formula & functional & remark & result \\
\hline
Ta (110) on top of Ta2O5 (110) (B-type pentoxide structure) & r2SCAN+rVV10 & this method failed a lab check: a work of adhesion's change between two substrates & W_sep 2.00 J/m2; work of adhesion (lesser of the work of separation and twice the metal surface energy) 2.00 J/m2; equilibrium contact angle 108 degrees \\
KLaO2 (0001) [R-3m]/SnO2 (100) [P42/mnm] stack & r2SCAN+rVV10 & - & W_sep 0.554 J/m2; minimum distance across the interface d_min 2.78 Å; dipole potential step across the interface -4.04 eV \\
SrSi6N8 (100) [Imm2]/GeTe (100) [Fm-3m] stack & r2SCAN+rVV10 & - & W_sep 1.06 J/m2; minimum distance across the interface d_min 1.90 Å; dipole potential step across the interface 0.66 eV \\
Ni3S2 (21-31) [R32]/RbDyS2 (10-14) [R-3m] stack & r2SCAN+rVV10 & this method failed a lab check: work of separation & W_sep 0.80 J/m2 \\
Al (110) [Fm-3m]/Sc2Si2O7 (110) [C2/m] stack & r2SCAN+rVV10 & this method failed a lab check: work of separation & W_sep 0.716 J/m2 \\
Bi2Se3 (0001) [R-3m]/Ge2As2Te5 (0001) [P-3m1] stack & r2SCAN+rVV10 & - & W_sep 0.328 J/m2; minimum distance across the interface d_min 3.75 Å \\
CuPd (110) on top of CaTiO3 (001) (orthorhombic perovskite structure) & r2SCAN+rVV10 & this method failed a lab check: a work of adhesion's change between two substrates & W_sep 1.25 J/m2; work of adhesion (lesser of the work of separation and twice the metal surface energy) 1.25 J/m2; equilibrium contact angle 111 degrees \\
La2Hf2O7 (110) [Fd-3m]/Sb2Te3 (0001) [R-3m] stack & r2SCAN+rVV10 & - & W_sep 0.269 J/m2; minimum distance across the interface d_min 3.18 Å; dipole potential step across the interface -0.0142 eV \\
C2 BaTi2O5(10-1) on Cmc21 BaMgF4(010) & r2SCAN+rVV10 & - & W_sep 0.903 J/m2; minimum distance across the interface d_min 2.06 Å; dipole potential step across the interface 0.350 eV \\
WN (10-10) [P-6m2]/PbF4 (001) [I4/mmm] stack & r2SCAN+rVV10 & this method failed a lab check: work of separation & W_sep 2.15 J/m2 \\
HoMg (110) [Pm-3m]/SiGe (110) [F-43m] stack & r2SCAN+rVV10 & this method failed a lab check: work of separation & W_sep 2.89 J/m2 \\
TmAu (111) [Pm-3m]/RbH (100) [Fm-3m] stack & r2SCAN+rVV10 & this method failed a lab check: work of separation & W_sep 0.80 J/m2 \\